DFT results

| crystal | symmetry | method | energy above hull (E_hull) [meV/atom] | E_coh [eV/atom] | total DOS at the Fermi energy [per eV per atom] | band-structure Sommerfeld coefficient γ_band [mJ/(mol K²)] | crystallographic density Dx [g/cm^3] | spin-orbit-corrected formation energy per atom [eV/atom] |
|---|---|---|---|---|---|---|---|---|
| Zr8Bi2S | C2/m | r²SCAN | 23 | 5.37 | 0.64 | 16.5 | 7.76 | -0.537 |